r2SCAN+rVV10 with HSE06 band edges gives the TaN (100)–1L-α-In2Se3 (octahedral In down) interface (remark: the sheet didn't stay whole; this method failed a lab check: a barrier's change between two contacts, against spectra) a Schottky barrier to the conduction band of -0.29 eV and a Schottky barrier to the valence band of 1.828 eV.
r2SCAN with HSE06 band edges gives VPd3 in contact with 3C-SiC (110) (remark: this method failed its lab check) a Schottky barrier to the conduction band of 0.67 eV and a Schottky barrier to the valence band of 1.55 eV.
r2SCAN+rVV10 with HSE06 band edges gives Cu(001) on HfO2(100) (polar orthorhombic hafnia structure) a Schottky barrier to the conduction band of 1.81 eV.
r2SCAN+rVV10 with HSE06 band edges predicts that Y2Si2O7 (010) with a ZrNi3 (0001) overlayer (remark: this method failed a lab check: a barrier's change between two metals on one substrate) has a Schottky barrier to the conduction band of 2.45 eV and a Schottky barrier to the valence band of 4.17 eV.
r2SCAN+rVV10 with HSE06 band edges gives Fm-3m Ag(111) on P63/mmc K3As(0001) (remark: this method failed a lab check: a barrier's change between two metals on one substrate) a Schottky barrier to the conduction band of -0.267 eV and a Schottky barrier to the valence band of 0.996 eV.
r2SCAN+rVV10 with HSE06 band edges gives AuBr (001) with a Cu3Sn (001) overlayer (remark: this method failed a lab check: a barrier's change between two metals on one substrate) a Schottky barrier to the conduction band of 1.25 eV and a Schottky barrier to the valence band of 1.25 eV.
r2SCAN+rVV10 with HSE06 band edges gives rhombohedral BaTiO3 (11-20) with a ZrAl3 (101) overlayer (remark: this method failed a lab check: a barrier's change between two metals on one substrate) a Schottky barrier to the conduction band of 0.24 eV and a Schottky barrier to the valence band of 3.43 eV.
r2SCAN+rVV10 with HSE06 band edges predicts that InBO3 (10-11) with a Nb2Se (100) overlayer (remark: this method failed a lab check: a barrier's change between two metals on one substrate) has a Schottky barrier to the conduction band of 0.54 eV and a Schottky barrier to the valence band of 4.22 eV.
r2SCAN with HSE06 band edges predicts that LaB6 in contact with ZnO (10-10) (remark: this method failed its lab check) has a Schottky barrier to the conduction band of -0.11 eV and a Schottky barrier to the valence band of 2.61 eV.
r2SCAN with hybrid band edges gives a-Sc0.8Si0.2O1.6 on 1L-WS2 (remark: a learned potential made the glass; this method failed its lab check) a conduction band offset (insulator relative to the semiconductor) of 2.26 eV and a valence band offset (hole barrier) of 2.135 eV.
r2SCAN with HSE06 band edges gives SrVO3 on 3C-SiC(110) (remark: this method failed its lab check) a Schottky barrier to the conduction band of 0.48 eV and a Schottky barrier to the valence band of 1.74 eV.
r2SCAN with HSE06 band edges predicts that RuB2 in contact with Si (111) (remark: this method failed its lab check) has a Schottky barrier to the conduction band of 0.56 eV and a Schottky barrier to the valence band of 0.56 eV.
r2SCAN with HSE06 band edges predicts that Sc5Si3 on Si(111), with segregated P (remark: this method failed its lab check) has a Schottky barrier to the conduction band of 0.27 eV and a Schottky barrier to the valence band of 0.85 eV.
r2SCAN+rVV10 with HSE06 band edges predicts that tetragonal GeO2 (100) with a LuPd (100) overlayer (remark: this method failed a lab check: a barrier's change between two metals on one substrate) has a Schottky barrier to the conduction band of -0.31 eV and a Schottky barrier to the valence band of 4.06 eV.
r2SCAN with HSE06 band edges gives W in contact with Ge (110) a Schottky barrier to the conduction band of 0.488 eV and a Schottky barrier to the valence band of 0.165 eV. As measured, W on Ge has a Schottky barrier for electrons of 0.48 eV (300 K, n-type; average where reported values spread).
r2SCAN+rVV10 with HSE06 band edges predicts that trigonal La2O3 (0001) with a Sn (101) overlayer (remark: this method failed a lab check: a barrier's change between two metals on one substrate) has a Schottky barrier to the conduction band of 1.91 eV and a Schottky barrier to the valence band of 3.36 eV.
r2SCAN with HSE06 band edges gives Nb3Ir in contact with SiGe (110) (remark: this method failed its lab check) a Schottky barrier to the conduction band of 0.52 eV and a Schottky barrier to the valence band of 0.52 eV.
r2SCAN+rVV10 with HSE06 band edges gives monoclinic HfO2 (11-1) with a LaSn3 (100) overlayer (remark: this method failed a lab check: a barrier's change between two metals on one substrate) a Schottky barrier to the conduction band of 1.30 eV and a Schottky barrier to the valence band of 4.36 eV.
r2SCAN+rVV10 with HSE06 band edges predicts that CaMg2As2 (0001) with an YGa2 (10-11) overlayer, lattice match 2 (remark: this method failed a lab check: a barrier's change between two metals on one substrate) has a Schottky barrier to the conduction band of 0.932 eV and a Schottky barrier to the valence band of 0.910 eV.
r2SCAN+rVV10 with HSE06 band edges gives tetragonal PbTiO3 (100) with a Rh2P (110) overlayer, lattice match 2 (remark: this method failed a lab check: a barrier's change between two metals on one substrate) a Schottky barrier to the conduction band of 0.761 eV and a Schottky barrier to the valence band of 2.10 eV.
r2SCAN with HSE06 band edges predicts that Ti in contact with Si (001) has a Schottky barrier to the conduction band of 0.32 eV and a Schottky barrier to the valence band of 0.79 eV. In the lab, Ti on Si shows a Schottky barrier for electrons of 0.5 eV (300 K) and a Schottky barrier for holes of 0.61 eV (300 K, p-type, approximate).
r2SCAN+rVV10 with HSE06 band edges gives Al3Sc (111) on a rhombohedral oxyfluoride-structured YOF (0001) substrate a Schottky barrier to the conduction band of 2.36 eV.
r2SCAN+rVV10 with HSE06 band edges predicts that ScAl3C3 (0001) with a V2AlC (0001) overlayer (remark: this method failed a lab check: a barrier's change between two metals on one substrate) has a Schottky barrier to the conduction band of 0.94 eV and a Schottky barrier to the valence band of -0.21 eV.
r2SCAN+rVV10 with HSE06 band edges gives Fm-3m Ir(110) on Cc Cu2SiSe3(010) (remark: this method failed a lab check: a barrier's change between two metals on one substrate) a Schottky barrier to the conduction band of 0.656 eV and a Schottky barrier to the valence band of 0.757 eV.
r2SCAN+rVV10 with HSE06 band edges gives SrO2 (001) with a LaCu2 (0001) overlayer (remark: this method failed a lab check: a barrier's change between two metals on one substrate) a Schottky barrier to the conduction band of 1.32 eV and a Schottky barrier to the valence band of 3.39 eV.
r2SCAN+rVV10 with HSE06 band edges predicts that Si3Ge (112) [diamond structure (110)] with a LaZn (110) overlayer (remark: this method failed a lab check: a barrier's change between two metals on one substrate) has a Schottky barrier to the conduction band of 0.33 eV and a Schottky barrier to the valence band of 0.50 eV.
r2SCAN+rVV10 with HSE06 band edges predicts that Pm-3n Mo3Ge(100) on Fm-3m CaO(100) (remark: this method failed a lab check: a barrier's change between two metals on one substrate) has a Schottky barrier to the conduction band of 1.72 eV and a Schottky barrier to the valence band of 3.59 eV.
r2SCAN+rVV10 with HSE06 band edges gives As2SO6 (001) with a Sn (100) overlayer (remark: this method failed a lab check: a barrier's change between two metals on one substrate) a Schottky barrier to the conduction band of 2.04 eV and a Schottky barrier to the valence band of 3.68 eV.
r2SCAN+rVV10 with HSE06 band edges gives Fm-3m ZrB12(100) on P2/c YTaO4(001) (remark: this method failed a lab check: a barrier's change between two metals on one substrate) a Schottky barrier to the conduction band of 1.01 eV and a Schottky barrier to the valence band of 4.62 eV.
r2SCAN with HSE06 band edges gives Ni3Ge in contact with α-Ga2O3 (0001) (remark: this method failed its lab check) a Schottky barrier to the conduction band of 0.37 eV and a Schottky barrier to the valence band of 4.26 eV.
r2SCAN with HSE06 band edges predicts that Sc in contact with BP (001) (remark: this method failed a lab check: a barrier's change between two contacts on one III–V crystal; this method failed a lab check: a barrier's change between two nitrides or other such compounds on Si or Ge) has a Schottky barrier to the conduction band of 1.00 eV and a Schottky barrier to the valence band of 0.95 eV.
r2SCAN+rVV10 with HSE06 band edges predicts that Fddd TiSi2(001) on F-43m InP(110) (remark: this method failed a lab check: a barrier's change between two metals on one substrate) has a Schottky barrier to the conduction band of 0.60 eV and a Schottky barrier to the valence band of 0.78 eV.